{"compound": "Y2MoO6", "space_group": "P42/mnm", "method": "r2SCAN", "density [g/cm³]": 5.06, "energy above competing phases [meV/atom]": 127, "cohesive energy [eV/atom]": 6.52}
{"compound": "barium scandium ruthenium germanide (BaSc4Ru3Ge)", "space_group": "P4/nmm, #129", "method": "r2SCAN", "density [g/cm³]": 6.25, "cohesive energy [eV/atom]": 5.21, "states at Fermi level [per eV per atom]": 0.62}
{"compound": "lanthanum zinc germanide (LaZn3Ge)", "space_group": "I4mm, #107", "method": "r2SCAN", "density [g/cm³]": 7.02, "energy above competing phases [meV/atom]": -11, "states at Fermi level [per eV per atom]": 0.26}
{"compound": "K3YSi2O7", "space_group": "P6_3/mmc, #194", "method": "r2SCAN", "density [g/cm³]": 3.05}
{"compound": "IrSn2Sb", "space_group": "Cmce", "method": "r2SCAN", "density [g/cm³]": 10.24, "energy above competing phases [meV/atom]": 210, "cohesive energy [eV/atom]": 4.12, "states at Fermi level [per eV per atom]": 0.43}
{"compound": "Cd3Be2O5", "space_group": "Pm", "method": "r2SCAN", "density [g/cm³]": 6.73, "energy above competing phases [meV/atom]": 48, "cohesive energy [eV/atom]": 4.40}
{"compound": "thallium yttrium selenide (TlYSe2)", "space_group": "R-3m, #166", "method": "r2SCAN+rVV10", "density [g/cm³]": 6.56, "energy above competing phases [meV/atom]": -57, "cohesive energy [eV/atom]": 4.63, "expt.": "TlYSe2 (monoclinic): density 6.34 g/cm³ (X-ray)"}
{"compound": "cesium copper oxide (CsCuO2)", "space_group": "Cmcm, #63", "method": "r2SCAN+U", "density [g/cm³]": 4.33, "energy above competing phases [meV/atom]": -30}
{"compound": "Ta2CrCo3", "space_group": "R-3m", "method": "r2SCAN", "density [g/cm³]": 12.5}
{"compound": "iron boride (FeB2)", "space_group": "Pnma, #62", "method": "PBEsol", "density [g/cm³]": 6.10, "energy above competing phases [meV/atom]": -68}
{"compound": "In2SiO5", "space_group": "C2/c, #15", "method": "r2SCAN", "density [g/cm³]": 5.62, "energy above competing phases [meV/atom]": 18, "cohesive energy [eV/atom]": 5.25}
{"compound": "amorphous Co65Hf18Nb10Ta7", "method": "r2SCAN", "remark": "a learned potential made the glass", "density [g/cm³]": 11.156, "mean coordination": 12.36, "mean bond length [Å]": 2.696, "formation energy [eV/atom]": -0.038}
{"compound": "C6H3Br3", "space_group": "C2/c, #15", "method": "HSE06+D3", "density [g/cm³]": 2.556, "mean distance to the nearest neighbour [Å]": 1.357, "lattice constant a [Å]": 10.34, "lattice constant b [Å]": 11.26, "lattice constant c [Å]": 7.806, "β of the conventional cell [°]": 115.9}
{"compound": "wurtzite GeC", "space_group": "P6_3mc, #186", "method": "r2SCAN+rVV10", "density [g/cm³]": 5.94, "energy above competing phases [meV/atom]": 341, "cohesive energy [eV/atom]": 5.54}
{"compound": "wurtzite InSb", "space_group": "P63mc", "method": "r2SCAN+rVV10", "density [g/cm³]": 5.67, "energy above competing phases [meV/atom]": 9, "cohesive energy [eV/atom]": 2.91, "expt.": "InSb (F-43m): cohesive energy 128 kcal/mol (four-coordinate structure); InSb (cubic, F-43m): density 5.78 g/cm³"}
{"compound": "gallium silicide (Ga4Si)", "space_group": "C2/m, #12", "method": "r2SCAN", "density [g/cm³]": 5.17, "energy above competing phases [meV/atom]": 66, "cohesive energy [eV/atom]": 3.14, "states at Fermi level [per eV per atom]": 0.13}
{"compound": "TaSi3C2Ge2", "space_group": "P-4m2, #115", "method": "r2SCAN", "density [g/cm³]": 6.183, "mean distance to the nearest neighbour [Å]": 2.109, "lattice constant a [Å]": 3.058, "lattice constant c [Å]": 12.48, "mean distance from the Ta site to its 8 nearest neighbours [Å]": 2.869}
{"compound": "cesium copper hafnium telluride (CsCuHfTe3)", "space_group": "Cmcm, #63", "method": "r2SCAN", "density [g/cm³]": 6.44, "energy above competing phases [meV/atom]": -14, "cohesive energy [eV/atom]": 3.90, "states at Fermi level [per eV per atom]": 0.02}
{"compound": "Ru2SiS4", "space_group": "Fd-3m, #227", "method": "r2SCAN", "density [g/cm³]": 5.05, "energy above competing phases [meV/atom]": 294, "cohesive energy [eV/atom]": 4.57}
{"compound": "amorphous Ge26In19Se55", "method": "r2SCAN+rVV10", "remark": "a learned potential made the glass", "density [g/cm³]": 5.125, "Young's modulus [GPa]": 31.006, "mean coordination": 3.280, "mean bond length [Å]": 2.605, "formation energy [eV/atom]": -0.336}
{"compound": "3C-SiC", "space_group": "F-43m, #216", "method": "r2SCAN", "density [g/cm³]": 3.22, "energy above competing phases [meV/atom]": -299, "cohesive energy [eV/atom]": 6.44, "expt.": "density 3.16 g/cm³ (β), cohesive energy 1185 kJ/mol (zinc blende)"}
{"compound": "Cu2Hg5Ti4Te6S2", "space_group": "P-3m1, #164", "method": "r2SCAN", "density [g/cm³]": 7.72, "cohesive energy [eV/atom]": 3.05, "states at Fermi level [per eV per atom]": 0.363}
{"compound": "intermetallic Ta2FeCo3", "space_group": "R-3m, #166", "method": "r2SCAN", "density [g/cm³]": 12.6}
{"compound": "CoH", "space_group": "Fm-3m", "method": "r2SCAN", "density [g/cm³]": 7.42, "cohesive energy [eV/atom]": 3.45}
{"compound": "alpha-cristobalite GeO2", "space_group": "P4_12_12, #92", "method": "PBEsol", "density [g/cm³]": 3.899, "mean distance to the nearest neighbour [Å]": 1.753, "lattice constant a [Å]": 4.981, "lattice constant c [Å]": 7.185, "mean distance from the Ge site to its 4 nearest neighbours [Å]": 1.754, "expt.": "a = 4.99, c = 7.06 Å (α-cristobalite type); GeO2 (phase not stated): density 4.28 g/cm³"}
{"compound": "iron chromium telluride (FeCrTe5)", "space_group": "Pnnm, #58", "method": "r2SCAN+rVV10", "density [g/cm³]": 6.76, "energy above competing phases [meV/atom]": 31, "cohesive energy [eV/atom]": 3.20, "states at Fermi level [per eV per atom]": 0.33}
{"compound": "SrAg(CO3)2", "space_group": "C2/c, #15", "method": "r2SCAN", "density [g/cm³]": 3.86}
{"compound": "amorphous Si84Ca16 oxynitride with 72% N", "method": "r2SCAN+rVV10", "remark": "a learned potential made the glass", "density [g/cm³]": 2.879, "Young's modulus [GPa]": 166.007, "mean coordination of the cations": 4.337, "mean bond length [Å]": 1.898, "formation energy [eV/atom]": -1.641}
{"compound": "Zn3TiO5", "space_group": "Pca21", "method": "r2SCAN", "density [g/cm³]": 5.34, "energy above competing phases [meV/atom]": 72, "cohesive energy [eV/atom]": 4.72}
{"compound": "amorphous Al0.92Hf0.08O1.54", "method": "r2SCAN+rVV10", "remark": "a learned potential made the glass", "density [g/cm³]": 3.904, "Young's modulus [GPa]": 161.762, "mean coordination of the cations": 4.791, "mean bond length [Å]": 1.847, "formation energy [eV/atom]": -3.265}
{"compound": "Ca5Al2Si3O14", "space_group": "P1", "method": "r2SCAN", "density [g/cm³]": 2.89, "energy above competing phases [meV/atom]": 66, "cohesive energy [eV/atom]": 6.23}
{"compound": "intermetallic YMg6Al", "space_group": "Amm2, #38", "method": "r2SCAN", "remark": "elastically unstable", "density [g/cm³]": 2.36}